Simulation summary

compound & symmetry & system & method & remark & result & observed \\
\hline
BeCuF4 & #14 & - & r²SCAN+U+rVV10, with HSE06's ε∞ & - & ε(0) 4.8 & - \\
olivine-type GaYCaO4 & #62 & n-type carriers & r²SCAN+SOC & - & Seebeck coefficient S at room temperature and doping concentration 1e+18 cm⁻³ -392 uV/K; Seebeck coefficient S at room temperature and doping concentration 1e+19 cm⁻³ -202 uV/K; Seebeck coefficient S at room temperature and doping concentration 1e+20 cm⁻³ -63 uV/K & - \\
KCoTiO4 & I-4 & - & r²SCAN+U & - & ΔHf -2.19 eV/atom & - \\
a-La0.7Ta0.3O1.8/4H-SiC & - & - & r²SCAN with hybrid band edges & a learned potential made the glass & hole barrier height 2.10 eV & - \\
AlAu2NiO6 & #15 & - & r²SCAN+U & - & 3d-projected electron count per Ni site in the occupied bands 8.1; DOS-weighted average of E − E_VBM over occupied Ni 3d states -3.50 eV; 5d-projected electron count per Au site in the occupied bands 8.8; DOS-weighted average of E − E_VBM over occupied Au 5d states -3.90 eV; 3p-projected electron count per Al site in the occupied bands 0.6; DOS-weighted average of E − E_VBM over occupied Al 3p states -4.41 eV & - \\
Tc2Se3S & #2 & - & r²SCAN+rVV10 & - & G 31 GPa; E-modulus 78 GPa & - \\
GaTi3C2 MAX phase & - & 300 K & r2SCAN meta-GGA & metallic, and in good metals electrons carry most of the heat; the lattice part leaves out scattering by electrons, so may be too high & electronic thermal conductivity from the Wiedemann–Franz law at room temperature 38 W/mK; κ_lat (a axis) 20 W/mK; lattice thermal conductivity along [010] 20 W/mK; κL along c 11 W/mK & - \\
Rb2CdSe2O6 & #166 & In on the Cd site (InCd), growth conditions most conducive to defect formation & r²SCAN with HSE06 band edges & - & formation energy at the VBM for charge state +1 -2.49 eV; formation energy at the VBM for charge state 0 1.93 eV; formation energy at the VBM for charge state -1 5.47 eV & - \\
BaRu2AsP & I4mm & - & HSE06 hybrid DFT & - & c33 100.8 GPa; c44 34.08 GPa; Poisson's ratio (Voigt–Reuss–Hill average) 0.263; speed of sound (longitudinal, polycrystalline) 4.695 km s⁻¹; speed of sound (shear waves, polycrystal) 2.664 km s⁻¹; elastic Debye temperature θD 322.9 K & - \\
Ba2MgO3 & Immm & - & DFT (PBEsol) & - & minimum optical phonon frequency ω_min at the Γ point (imaginary modes negative) -218.6 cm^-1; average ε∞ 4.458; directionally averaged long-wavelength refractive index 2.111 & - \\
AlGa3N3As & #6 & - & HSE06 hybrid DFT & - & density of electronic states g(E) within roughly 0.4 eV on either side of the Fermi level 0.029 states/eV per atom & - \\
WCaO4 & #13 & - & r2SCAN meta-GGA & - & D_calc 6.27 g/cm^3; E_hull (compound itself excluded from the hull) 33 meV per atom; crystal binding energy relative to isolated atoms 6.41 eV/atom & WCaO4 (scheelite, I41/a): density = 6.1 g/cm³ (synthetic) \\
MnTlGeCl6 & #149 & - & r²SCAN+U+rVV10 & - & shortest Ge–Cl bond length 2.47 Å; shortest Mn–Cl bond length 2.53 Å; shortest Tl–Cl bond length 3.13 Å & - \\
La2Si3O9 & #176 & - & HSE06 hybrid DFT & - & net magnetic moment μ 0.00 μB per atom & - \\
a-Al2O3/crystalline Ni3Tc interface, with 7 interfacial O atoms per nm² & - & - & r²SCAN with HSE06 band edges & a learned potential made the glass; doubtful & p-type Schottky barrier 2.402 eV & - \\
Cs3F2Br & #164 & (10-10)-plane biaxial strain: -4.5% & DFT (PBEsol) & - & minimum optical phonon frequency ω_min at the Γ point (imaginary modes negative) 40.45 cm^-1; average ε∞ 2.682; directionally averaged long-wavelength refractive index 1.638 & - \\
vacancy-ordered double perovskite Rb2TeBr6 & - & - & vdW-DF-cx & - & calculated direct band gap 2.044 eV & - \\
LaMgNiGa2 & Imm2 & - & r2SCAN meta-GGA & - & principal component of the electric field gradient at the lanthanum site 11.6 ×10²¹ V/m²; electric field gradient asymmetry η at the lanthanum nucleus 0.29; unsigned quadrupole coupling constant (QCC) of La 57.6 MHz; highest ν_NQR(La) 12.2 MHz; principal component of the electric field gradient at the magnesium site 0.63 ×10²¹ V/m²; electric field gradient asymmetry η at the magnesium nucleus 0.76 & - \\
film of CuAlS2(110) (I-42d) on CdS(110) (F-43m) & - & - & r²SCAN+rVV10 & - & work of separation (WoS) 0.616 J/m2; d_min (film–substrate) 2.33 Å; dipole-induced potential shift at the interface 0.531 eV & - \\
scheelite-type ZrSiO4 & - & Al on the Si site (AlSi) & HSE06 hybrid DFT & - & charge-state transition level (+1/0) referenced to the VBM 0.53 eV; charge-state transition level (+1/0) under the CBM 5.45 eV; charge-state transition level (0/-1) referenced to the VBM 0.70 eV; charge-state transition level (0/-1) under the CBM 5.28 eV & - \\
V2ZrHfAs2 & #107 & - & r2SCAN meta-GGA & - & perceptual lightness L* 79; CIE a* -2; CIELAB b* 1; chroma C* 2 & - \\
RhLaC2 & #76 & n-type carriers & r²SCAN+SOC & The undoped crystal's own electrons and holes change the coefficient by 10 μV/K or more up to 10²⁰ per cm³ at 300 K, up to 10²¹ at 600 K and up to 10²¹ at 900 K, and the second set's often at heavier doping and lower temperature too. Those values, of which some even have their sign reversed, hang on the gap, and on giving electrons and holes the same relaxation time. r2SCAN can close a real gap. HSE06 gives these bands a gap of 0.19 eV & Seebeck coefficient S at T = 600 K and doping concentration 1e+18 cm⁻³ 28 uV/K; Seebeck coefficient S at T = 600 K and doping concentration 1e+19 cm⁻³ 24 uV/K; Seebeck coefficient S at T = 600 K and doping concentration 1e+20 cm⁻³ -16 uV/K; Seebeck coefficient S at T = 600 K and doping concentration 1e+21 cm⁻³ -120 uV/K & - \\
Fr5BrF4 & #12 & - & r²SCAN+rVV10 & - & principal component of the electric field gradient at the bromine site -2.51 ×10²¹ V/m²; electric field gradient asymmetry η at the bromine nucleus 0.75; unsigned quadrupole coupling constant (QCC) of Br 18.7 MHz; highest ν_NQR(Br) 10.2 MHz & - \\
AuLi3Na2O4 & #12 & - & r2SCAN meta-GGA & - & unsigned quadrupole coupling constant (QCC) of O 8.13 MHz; highest ν_NQR(O) 2.43 MHz & - \\
Cd2KF5 & #71 & - & HSE06+BSE & - & exciton binding energy (lowest direct state) 1.108 eV; photon energy of the first optically allowed exciton resonance 4.545 eV; n at 589 nm including e–h interaction 1.593 & - \\
Au3Cu12Ni & #123 & - & r2SCAN meta-GGA & - & interband part of Im ε(ω) at a photon energy of 3 eV 7.6; interband part of Im ε(ω) at a photon energy of 5 eV 5.4 & - \\
Zn4Pd5Nb & #123 & - & r2SCAN meta-GGA & - & unscreened plasma frequency 5.38 eV; rms Fermi velocity ⟨v_F²⟩^(1/2) 6.72 ×10⁵ m/s; resistivity–mean free path product (ρλ) 12.3 ×10⁻¹⁶ Ω m²; minimum plasma frequency 5.24 eV; Drude plasma energy (maximum over directions) 5.65 eV; ρλ product along the best axis 12.0 ×10⁻¹⁶ Ω m² & - \\
amorphous La81Al19 oxide & - & - & r²SCAN+rVV10 & a learned potential made the glass & mean Born effective charge of aluminum 2.59 e; mean Born effective charge of lanthanum 4.02 e; mean Born effective charge of oxygen -2.50 e & - \\
HfP2O7 & #205 & - & r2SCAN meta-GGA & - & shortest P–O bond length 1.51 Å; shortest Hf–O bond length 2.05 Å & - \\
CeLiCs2At6 & #225 & - & r²SCAN+rVV10 & - & calculated bandgap 1.10 eV & - \\
PdZnAl3 & Cmce & - & r2SCAN meta-GGA & - & cell volume per atom 15.9 Å³/atom & - \\
CrCs2As2 & #72 & - & r²SCAN+rVV10 & - & net magnetic moment μ 0.40 μB per atom & - \\